Simulation summary

| crystal | symmetry | theory | result |
|---|---|---|---|
| Cu4MgO3 | C2/c, No. 15 | r2SCAN | magnetization M 0.00 μ_B/atom |
| FeNi2Zn | Pmmm, No. 47 | r2SCAN | ε′(633 nm) -4.9; dielectric loss factor ε″ at 633 nm wavelength 20 |